Calculated properties

With MACE-MPA-0+D3(BJ) (machine-learned potential), we obtain for an ultrathin sheet of BiSSbTe₂ (two monolayers in the same orientation, tellurium above tellurium) a bilayer binding energy of 0.246 J/m².
Calculations on an ultrathin sheet of indium monotelluride (InTe) (bilayer, parallel stacking, Te over In) with PET-OMAD-S+D3(BJ) (machine-learned potential) yield a bilayer binding energy of 0.495 J/m².
With DFT-LDA, we obtain for an ultrathin sheet of SSeW (two monolayers stacked with a 180° twist, sulfur above tungsten) a bilayer binding energy of 0.212 J/m².
Calculations on a sheet of ZrNBr (two layers, turned 180°, Br over Br) with PBE+D3(BJ) yield a bilayer binding energy of 0.232 J/m².
With SevenNet-l3i5+D3(BJ) (machine-learned potential), we obtain for a sheet of HfSe2 (two layers, turned 180°, Se over Se) a bilayer binding energy of 0.257 J/m².
Calculations on an ultrathin sheet of molybdenum ditelluride (MoTe₂) (2L, θ = 0°, Te-over-hollow registry) with DFT-LDA yield a bilayer binding energy of 0.226 J/m².
With PBE+D3(BJ), we obtain for a sheet of InGaTe2 (two layers, parallel, Te over Ga) a bilayer binding energy of 0.304 J/m².
With PBE+D3(BJ), we obtain for a sheet of In2SeS (two layers, parallel, Se over a hollow) a bilayer binding energy of 0.296 J/m².
With PBE+D3(BJ), we obtain for a sheet of PtSSe (two layers, parallel, Se over Se) a bilayer binding energy of 0.555 J/m².
Calculations on an ultrathin sheet of indium monosulfide (InS) (bilayer, parallel stacking, S over In) with PBE+D3(BJ) yield a bilayer binding energy of 0.284 J/m².
Calculations on an ultrathin sheet of GaInSeTe (bilayer, parallel stacking, Se over Ga) with PBE+D3(BJ) yield a bilayer binding energy of 0.305 J/m².
Calculations on a sheet of InSe (two layers, turned 180°, Se over Se) with PBE+D3(BJ) yield a bilayer binding energy of 0.189 J/m².